According to r2SCAN, NaTcO4 [I-42m] has a mass per unit volume of 3.45 g/cm³ and a signed distance to the hull of all other phases (positive above) of 40 meV atom⁻¹. At the r2SCAN level, Ca2Hg3In3 [Im-3m] shows a mass per unit volume of 8.46 g/cm³, a signed distance to the hull of all other phases (positive above) of 48 meV atom⁻¹ and an electronic DOS g(EF) of 0.48 per eV per atom. According to r2SCAN, intermetallic Sm₂Rh₂Sn [P4/mbm] has a mass per unit volume of 9.53 g/cm³, a signed distance to the hull of all other phases (positive above) of 60 meV atom⁻¹ and an electronic DOS g(EF) of 0.70 per eV per atom. According to r2SCAN+rVV10, the gallium tantalum oxide GaTaO₄ [P4̄2c] has a mass per unit volume of 5.09 g/cm³ and a cohesive energy (E_coh) of 6.22 eV atom⁻¹. According to r2SCAN+rVV10, Na3TlBr4 [Pmmm] has a mass per unit volume of 4.26 g/cm³, a signed distance to the hull of all other phases (positive above) of 42 meV atom⁻¹ and a cohesive energy (E_coh) of 3.01 eV atom⁻¹. According to PBE, the gallium hafnium tantalum oxide GaHfTaO₆ [Cc] has a mass per unit volume of 7.34 g/cm³, a signed distance to the hull of all other phases (positive above) of 39 meV atom⁻¹ and a cohesive energy (E_coh) of 6.72 eV atom⁻¹. At the r2SCAN+rVV10 level, FO₃PSn [P3̄] shows a mass per unit volume of 3.44 g/cm³, a signed distance to the hull of all other phases (positive above) of 73 meV atom⁻¹ and a cohesive energy (E_coh) of 4.94 eV atom⁻¹. At the r2SCAN level, Sc2GeSi2 [Pmmn] shows a mass per unit volume of 4.05 g/cm³, a signed distance to the hull of all other phases (positive above) of 49 meV atom⁻¹, a cohesive energy (E_coh) of 4.91 eV atom⁻¹ and an electronic DOS g(EF) of 0.55 per eV per atom. According to r2SCAN+rVV10, the lead aluminum chloride Pb₂AlCl₇ [P31m] has a mass per unit volume of 3.83 g/cm³, a signed distance to the hull of all other phases (positive above) of 87 meV atom⁻¹ and a cohesive energy (E_coh) of 3.45 eV atom⁻¹. At the r2SCAN+D4 level, C₂N₄Se₂ [C2/m] shows a mass per unit volume of 3.10 g/cm³ and a signed distance to the hull of all other phases (positive above) of 515 meV atom⁻¹. According to r2SCAN+U, the lithium copper cobalt oxide LiCu₂CoO₄ [P2/m] has a mass per unit volume of 5.96 g/cm³, a signed distance to the hull of all other phases (positive above) of 107 meV atom⁻¹ and an electronic DOS g(EF) of 0.16 per eV per atom. At the r2SCAN level, CaAuGa [Pnma] shows a mass per unit volume of 8.01 g/cm³, a cohesive energy (E_coh) of 3.55 eV atom⁻¹ and an electronic DOS g(EF) of 0.41 per eV per atom. Experimentally, Sc2Se3 (Fddd) has a density of 4.55 g/cm³ (Sc2S3 type, orthorhombic, 298 K) and a cohesive energy of 4.91 eV per atom (heats of formation). At the r2SCAN+rVV10 level, the scandium selenide Sc₂Se₃ [Fddd] shows a mass per unit volume of 4.55 g/cm³, a signed distance to the hull of all other phases (positive above) of -99 meV atom⁻¹ and a cohesive energy (E_coh) of 5.28 eV atom⁻¹. At the PBEsol level, the zirconium titanium arsenide ZrTiAs [Pnma] shows a mass per unit volume of 6.89 g/cm³ and an electronic DOS g(EF) of 0.94 per eV per atom. At the r2SCAN level, the calcium germanide Ca₉Ge [P3̄1m] shows a mass per unit volume of 1.75 g/cm³, a signed distance to the hull of all other phases (positive above) of 90 meV atom⁻¹, a cohesive energy (E_coh) of 2.39 eV atom⁻¹ and an electronic DOS g(EF) of 0.64 per eV per atom. At the optB86b-vdW level, the barium copper selenide BaCu₂Se₂ [I4/mmm] shows a mass per unit volume of 6.61 g/cm³ and a signed distance to the hull of all other phases (positive above) of 34 meV atom⁻¹.